{"compound": "Y2CoAu", "space_group": "P4/mmm", "method": "r2SCAN+SOC", "Co orbital magnetic moment (spin quantization axis along c) [μB]": 0.063, "local orbital moment on Y for spin quantisation along the a axis [μB]": -0.001, "local orbital moment on Co for spin quantisation along the a axis [μB]": 0.077}
{"compound": "Sc5GeO5", "space_group": "C2/m", "method": "r2SCAN meta-GGA", "real permittivity ε′ at 633 nm": 5.7, "imaginary part of the dielectric function at 633 nm": 2.7}
{"compound": "Nb4Mo5", "space_group": "P-3m1", "method": "r2SCAN meta-GGA", "computed energy gap [eV]": 0.0}
{"compound": "Sr11P6O2", "space_group": "P-4m2", "method": "G0W0@r2SCAN (with r2SCAN's spin-orbit coupling added)", "computed G0W0+SOC direct band gap [eV]": 2.00, "computed difference between the direct and fundamental band gaps (G0W0+SOC) [eV]": 0.00}
{"compound": "Fe5Al4Si", "space_group": "P4/mmm", "method": "GGA-PBEsol", "largest atomic spin magnetic moment [μB]": 0.744}
{"compound": "GdMg3", "space_group": "Fm-3m", "system": "(100)-oriented surface, terminated by 2 Mg over GdMg and, on the other side, terminated by GdMg over 2 Mg", "method": "r2SCAN meta-GGA", "mean E_surf [J m-2]": 0.98, "mean tensile surface stress averaged over in-plane directions [N/m]": 1.5}
{"compound": "Hf2TiN", "space_group": "Immm", "method": "PBEsol+SOC", "plasma frequency along the a axis [eV]": 4.6, "ħω_p,b [eV]": 3.0, "Drude plasma energy ħω_p in the c direction [eV]": 3.1}
{"compound": "CuCd2V2O8", "space_group": "P-1", "method": "HSE06 hybrid DFT", "computed smallest direct gap [eV]": 3.65}
{"compound": "LaYSb2", "space_group": "R-3m", "method": "r2SCAN+rVV10", "reflectance dip wavelength [nm]": 480, "reflectance at the dip [%]": 37}
{"compound": "Ba3Pb3Ti5SnO18", "space_group": "Cm", "method": "r2SCAN meta-GGA", "mass per unit volume [g/cm³]": 7.13, "energy of cohesion [eV per atom]": 5.89}
{"compound": "Cu2ZnGaTe4", "space_group": "I-42m", "system": "neutral Cu vacancy defect (v(Cu)), 32-atom cell, from the pure elements", "method": "BEEF-vdW", "remark": "doubtful: it includes the strain energy of another functional's geometry", "formation energy E_f [eV]": 0.6}
{"compound": "rhombohedral LiRhO2(10-14) on cubic Si(100), lattice match 2", "method": "r2SCAN+rVV10 with HSE06 band edges", "VBO (film relative to the substrate) [eV]": -1.04, "CBO (film relative to the substrate) [eV]": 1.23}
{"compound": "LiNiNpS3", "space_group": "P21/m", "method": "r2SCAN meta-GGA", "Bader partial charge averaged over Li sites [e]": 0.91, "Bader partial charge averaged over Ni sites [e]": 0.55, "Bader partial charge averaged over Np sites [e]": 1.91, "Bader partial charge averaged over S sites [e]": -1.12}
{"compound": "I4/mcm CoSn2(100) on P63/mmc MoS2(0001)", "method": "r2SCAN+rVV10 with HSE06 band edges", "remark": "this method failed a lab check: a barrier's change between two metals on one substrate", "n-type Schottky barrier height [eV]": 0.492, "p-type Schottky barrier height [eV]": 0.954}
{"compound": "Sr2CoZnO2Se2", "space_group": "P3m1", "system": "-1.5% uniaxial strain along [11-20]", "method": "GGA-PBEsol", "remark": "not the ground state; doubtful: the k-mesh, or the interpolation on it, may be too coarse", "net magnetization [μ_B/atom]": 0.4}
{"compound": "HfNiAuSi2", "space_group": "I-4m2", "method": "DFT-LDA", "computed energy gap [eV]": 0.0}
{"compound": "huntite-type holmium aluminum borate", "system": "B antisite on the Al site (B(Al))", "method": "r2SCAN with HSE06 band edges", "remark": "further charges may be stable", "zero-phonon line (ZPL) for hole capture at q = -2 [eV]": 5.56, "dFC (hole capture, initial charge state -2) [eV]": 2.42, "PL peak position for radiative hole capture by the -2 charge state [eV]": 3.14, "spectral width of the emission at room temperature (h⁺ capture, initial q = -2) [eV]": 1.15}
{"compound": "ZrNb2Te6", "space_group": "C2/m", "method": "r2SCAN+rVV10", "total DOS at the Fermi energy calculated with SOC [per eV per atom]": 0.29}
{"compound": "Si0.64B0.36O0.496N0.882 glass", "method": "r2SCAN+rVV10", "remark": "a learned potential made the glass", "phonon heat capacity Cv(500 K) in the harmonic approximation [J g⁻¹ K⁻¹]": 1.04, "phonon heat capacity Cv(600 K) in the harmonic approximation [J g⁻¹ K⁻¹]": 1.13}
{"compound": "Ni2NbAl", "space_group": "P63/mmc", "method": "r2SCAN meta-GGA", "computed energy gap [eV]": 0.0, "experiment": "Ni2NbAl (Heusler, Fm-3m): band gap = 0 eV (a metal, no gap)"}
{"compound": "K3BiPu2S6", "space_group": "C2/m", "method": "r2SCAN+rVV10", "electron band mass [m_e]": 19.00}
{"compound": "Fe9Ga7", "space_group": "Cmmm", "system": "double counting: fixed, kelvin: 600", "method": "r2SCAN+DMFT at 600 K with a fixed double counting", "magnetic-ion character at the poorer band edge in DMFT, set to 0 if gapless or if a wide band determines the gap [%]": 0.00}
{"compound": "SbC2N2F5", "space_group": "Cmcm", "method": "HSE06+D3", "net magnetization [μ_B/atom]": 0.0}
{"compound": "MgCd4Te5", "space_group": "I-4m2", "system": "holes in the valence band", "method": "HSE06+SOC", "thermoelectric power (TEP) at 600 K with doping of 1e+18 per cubic centimetre [uV/K]": 566, "thermoelectric power (TEP) at 600 K with doping of 1e+19 per cubic centimetre [uV/K]": 369, "thermoelectric power (TEP) at 600 K with doping of 1e+20 per cubic centimetre [uV/K]": 182, "thermoelectric power (TEP) at 600 K with doping of 1e+21 per cubic centimetre [uV/K]": 57}
{"compound": "Y4N2Te2Se", "space_group": "C2/m", "method": "r2SCAN+SOC", "remark": "The undoped crystal's own electrons and holes change the coefficient by 10 μV/K or more up to 10¹⁸ per cm³ at 600 K and up to 10¹⁹ at 900 K, and the second set's often at heavier doping and lower temperature too. Those values hang on the gap, and on giving electrons and holes the same relaxation time. r2SCAN usually makes a gap too narrow. HSE06 gives these bands a gap of 1.05 eV", "intrinsic Seebeck coefficient along the direction of highest electrical conductivity at 600 K [uV/K]": 134, "intrinsic Seebeck coefficient along the direction of highest electrical conductivity at 900 K [uV/K]": 69, "600 K undoped thermopower along the axis of second-highest σ [uV/K]": 342, "900 K undoped thermopower along the axis of second-highest σ [uV/K]": 329, "intrinsic Seebeck coefficient along the least conductive principal axis at 600 K [uV/K]": 457, "intrinsic Seebeck coefficient along the least conductive principal axis at 900 K [uV/K]": 414}
{"compound": "Sr2AgAu3Zn4", "space_group": "P-4m2", "method": "r2SCAN meta-GGA", "computed energy gap [eV]": 0.0}
{"compound": "In2Ga2AlP5", "space_group": "I-4m2", "method": "r2SCAN meta-GGA", "atomic volume [A^3/atom]": 22}
{"compound": "amorphous Si0.9Ca0.1O1.9 deposited on Si", "method": "dielectric-dependent PBE0", "remark": "a learned potential made the glass; this method failed its lab check", "computed electronic band gap of the insulating layer [eV]": 8.661}
{"compound": "Pt5Ge", "space_group": "C2/m", "method": "r2SCAN meta-GGA", "Vzz(Ge) [×10²¹ V/m²]": -3.06, "η of the EFG at Ge": 0.43, "Ge NQCC (absolute value) [MHz]": 14.5, "highest ν_NQR(Ge) [MHz]": 2.38}
{"compound": "ZrIr5Al4", "space_group": "P4/mmm", "method": "r2SCAN meta-GGA", "total DOS at the Fermi energy calculated with SOC [per eV per atom]": 0.21, "cohesive energy Ec including the spin-orbit interaction [eV per atom]": 6.20}
{"compound": "Zr3Pt2AuZn3", "space_group": "P-62m", "method": "r2SCAN meta-GGA", "450 nm reflectance [%]": 54, "550 nm reflectance [%]": 59, "633 nm reflectance [%]": 60, "650 nm reflectance [%]": 59}
{"compound": "HoWO4Cl", "space_group": "C2/m", "method": "r2SCAN meta-GGA", "electron band mass [m_e]": 1.40}